SrSn4Se6 (P1, no. 1); r2SCAN+rVV10; electron effective mass: 0.39 electron masses
CaVF7 (P2_1/m, no. 11); r2SCAN meta-GGA; electron effective mass: 16.00 electron masses
Cs2Li2TiO4 (P-1, no. 2); r2SCAN meta-GGA; electron effective mass: 0.71 electron masses
Ba4SiBr4 (C2/m); r2SCAN+rVV10; electron effective mass: 0.56 electron masses
norrishite (K0.5Li0.5MnSi2O6); r2SCAN+U; electron effective mass: 21.00 electron masses
ordered GeS0.25Se0.25Te0.5 (Pm, no. 6); r2SCAN meta-GGA; electron effective mass: 0.23 electron masses
TiBr2I2 (Cmmm), +3.6% shear strain between [001] and [100]; r2SCAN+D3(BJ) (remark: doubtful); electron effective mass: 0.59 electron masses
Rb3Ba2UTe6 (C2/m, no. 12); r2SCAN+rVV10; electron effective mass: 4.90 electron masses
BaSrMnO4 (I4mm, no. 107); r2SCAN+U; electron effective mass: 0.44 electron masses
ordered In0.25Al0.25Ga0.5As0.5Sb0.5 (Pm, no. 6); LMBJ; electron effective mass: 0.11 electron masses
TbAgTe2 (P-42_1m, no. 113); r2SCAN+rVV10; electron effective mass: 0.49 electron masses
EuO(NO3) (Aem2); r2SCAN+rVV10; electron effective mass: 17.00 electron masses
AgCu2VSe4 (P-42m, no. 111); TM; electron effective mass: 1.85 electron masses
RbKZrF6 (P-31c, no. 163); r2SCAN meta-GGA; electron effective mass: 1.90 electron masses
KCuTeBr6 (C2, no. 5); r2SCAN+rVV10; electron effective mass: 2.50 electron masses
BaTa2O6 (C2/m); r2SCAN meta-GGA; electron effective mass: 1.11 electron masses
LiAu2Br5 (P1, no. 1); r2SCAN+rVV10; electron effective mass: 1.90 electron masses
cubic magnesium dioxide; DFT (PBEsol); electron effective mass: 1.91 electron masses
C16H19BrO3 (P-1, no. 2); r2SCAN+rVV10; electron effective mass: 38.00 electron masses
AgCuNiF6 (P-31c, no. 163); r2SCAN+U; electron effective mass: 6.80 electron masses
PdSe6Cl2 (P2_1/c, no. 14); r2SCAN+rVV10; electron effective mass: 1.20 electron masses
Ca3BN3 (P6_3/m, no. 176); r2SCAN meta-GGA; electron effective mass: 0.43 electron masses
W3S2Se4 (P3m1); r2SCAN+D3(BJ); electron effective mass: 0.41 electron masses
TlSrTaS4 (P21/m); r2SCAN+rVV10; electron effective mass: 1.10 electron masses